formula; symmetry; case; theory; remark; result
Co4CuSe8; F-43m; +1.2% uniaxial strain along [001]; PET-OMat-S (machine-learned potential); -; "energy relative to the unstrained cell 0.414 meV/atom; uniaxial stress, positive in tension 0.566 GPa"
monoclinic NiCo2MoSi5; Cm; uniaxially strained by +1% along [001]; MACE-MPA-0 (machine-learned potential); -; "energy relative to the unstrained cell 0.626 meV/atom; uniaxial stress, positive in tension 1.469 GPa"
tetragonal Al3GaP2Sb2; P-4m2; uniaxially strained by +1% along [001]; PBEsol; -; "energy relative to the unstrained cell 0.467 meV/atom; uniaxial stress, positive in tension 0.623 GPa"
trigonal GaIn5P5As; P3m1; +1% (11-20) biaxial strain; PET-OMat-S (machine-learned potential); -; "energy relative to the unstrained cell 1.971 meV/atom; mean in-plane stress, positive in tension 1.189 GPa"
orthorhombic AgSbS2; Pnma; ε_biax = +1% in the (010) plane, all other strains zero; PET-OMat-S+D3(BJ) (machine-learned potential); -; "energy relative to the unstrained cell 1.410 meV/atom; mean in-plane stress, positive in tension 0.936 GPa"
tetragonal Bi2OS2; P4/nmm; sheared by +6.75% between the [001] and [100] axes; r²SCAN+D3(BJ)+SOC; -; "energy relative to the unstrained cell 3.899 meV/atom; shear stress 0.898 GPa"
trigonal SnGe; P3m1; ε_biax = +1.5% in the (11-20) plane, all other strains zero; HISS; -; "energy relative to the unstrained cell 6.412 meV/atom; mean in-plane stress, positive in tension 2.372 GPa"
hexagonal PbS; P6_3mc; +1% (0001) biaxial strain; rev-vdW-DF2; -; "energy relative to the unstrained cell 0.912 meV/atom; mean in-plane stress, positive in tension 0.515 GPa"
trigonal NaCsSeF6; P312; -1% (0001) biaxial strain; PBEsol; -; "energy relative to the unstrained cell 0.482 meV/atom; mean in-plane stress, positive in tension -0.385 GPa"
cubic Na2O; Fd-3m; +1% (111) biaxial strain; PBEsol; -; "energy relative to the unstrained cell 0.487 meV/atom; mean in-plane stress, positive in tension 0.192 GPa"
trigonal GaInSeTe; P3m1; -1% (0001) biaxial strain; r²SCAN+D4+SOC; -; "energy relative to the unstrained cell 1.638 meV/atom; mean in-plane stress, positive in tension -0.885 GPa"
rutile GeO2; P4_2/mnm; +1% (110) biaxial strain; PET-OMAD-S (machine-learned potential); -; "energy relative to the unstrained cell 3.635 meV/atom; mean in-plane stress, positive in tension 6.045 GPa"
rhombohedral In5N2As2Sb; R3m; uniaxially strained by +1% along [0001]; SOGGA; -; "energy relative to the unstrained cell 0.701 meV/atom; uniaxial stress, positive in tension 1.020 GPa"
monoclinic Mn2VZrHf2Si4; Cm; uniaxially strained by +0.8% along [010]; PBEsol; -; "energy relative to the unstrained cell 0.470 meV/atom; uniaxial stress, positive in tension 1.206 GPa"
hexagonal InCuHf; P-62m; +0.5% (0001) biaxial strain; PET-OMat-S (machine-learned potential); -; "energy relative to the unstrained cell 0.527 meV/atom; mean in-plane stress, positive in tension 0.891 GPa"
monoclinic Cd5S4Se; Cm; +4.5% axial strain along [010] at fixed cross-section; r2SCAN; -; "energy relative to the unstrained cell 13.77 meV/atom; uniaxial stress, positive in tension 3.670 GPa"
monoclinic InAl3S6; Cm; +1% (001) biaxial strain; r2SCAN; -; "energy relative to the unstrained cell 1.235 meV/atom; mean in-plane stress, positive in tension 0.761 GPa"
orthorhombic NiTiGe; Pnma; +2% axial strain along [010] at fixed cross-section; r2SCAN; -; "energy relative to the unstrained cell 4.395 meV/atom; uniaxial stress, positive in tension 5.066 GPa"
trigonal PtRh2Mg6; P-3m1; +1% (0001) biaxial strain; PET-OMAD-S (machine-learned potential); -; "energy relative to the unstrained cell 1.976 meV/atom; mean in-plane stress, positive in tension 1.877 GPa"
trigonal Al2InP2As; P3m1; +3% (10-10) biaxial strain; GFN1-xTB (tight binding); -; "energy relative to the unstrained cell 14.48 meV/atom; mean in-plane stress, positive in tension 3.298 GPa"
2H-SnS2; P-3m1; -1% uniaxial strain along [1-100]; optPBE-vdW; -; "energy relative to the unstrained cell 0.829 meV/atom; uniaxial stress, positive in tension -1.049 GPa"
hcp Al; P63/mmc; +3.6% shear strain between [0001] and [11-20]; PBEsol; doubtful: the k-mesh, or the interpolation on it, may be too coarse; "energy relative to the unstrained cell 1.393 meV/atom; shear stress 0.725 GPa"
rhombohedral PdF3; R-3c; sheared by +3.6% between the [1-100] and [11-20] axes; MACE-MPA-0 (machine-learned potential); -; "energy relative to the unstrained cell 1.217 meV/atom; shear stress 0.748 GPa"
monoclinic SnGe4SiN8; Pm; sheared by +5.4% between the [100] and [010] axes; MACE-MPA-0+D3(BJ) (machine-learned potential); -; "energy relative to the unstrained cell 4.974 meV/atom; shear stress 2.278 GPa"
triclinic CdBeGeS3O; P1; ε_biax = +2% in the (010) plane, all other strains zero; PBEsol; -; "energy relative to the unstrained cell 6.549 meV/atom; mean in-plane stress, positive in tension 2.739 GPa"
rhombohedral PbK2Se2O8; R-3m; -2.4% (11-20) biaxial strain; r2SCAN; -; "energy relative to the unstrained cell 4.818 meV/atom; mean in-plane stress, positive in tension -2.193 GPa"
cotunnite HfO2; -; -3% axial strain along [010] at fixed cross-section; r2SCAN; -; "energy relative to the unstrained cell 10.97 meV/atom; uniaxial stress, positive in tension -12.35 GPa"
hexagonal Ag6Mg4SrBa; P6/mmm; +1.5% (10-10) biaxial strain; PBEsol; doubtful; energy relative to the unstrained cell 3.161 meV/atom
tetragonal In3Ru; P4_2/mnm; uniaxially strained by +2.4% along [110]; rMS-RPBEl; -; "energy relative to the unstrained cell 4.707 meV/atom; uniaxial stress, positive in tension 2.933 GPa"
Au3Cu; Pm-3m; -1% biaxial strain in the (110) plane; LDA; -; "energy relative to the unstrained cell 1.470 meV/atom; mean in-plane stress, positive in tension -1.786 GPa"
orthorhombic SiO2; Ibam; ε_biax = -3.6% in the (010) plane, all other strains zero; r2SCAN; -; "energy relative to the unstrained cell 11.82 meV/atom; mean in-plane stress, positive in tension -4.413 GPa"
TaRu3Ge2; P4/mmm; +0.8% uniaxial strain along [001]; r2SCAN; doubtful; energy relative to the unstrained cell 0.807 meV/atom